According to DFT-r2SCAN, Ga4Ag3MgBa2 (P-4m2) has a ΔHf of -0.30 eV per atom.
At the r²SCAN+U and HSE06 level, SnMnZnO4 (P4122) shows a band center of the strongest IR absorption of 378 cm^-1, an IR intensity of the most intense mode of 643 km/mol, a sum of IR intensities of 4149 km/mol and a max. polar LO freq. of 657 cm^-1.
At the MACE-MPA-0 (machine-learned potential) level, Al5Ga2As2Sb5 (R3m) shows a lowest zone-centre optic mode frequency (negative when imaginary) of 27.56 cm^-1.
At the r²SCAN+U level, InMnNaF6 (P42nm) shows a CBM effective mass of 0.58 mₑ.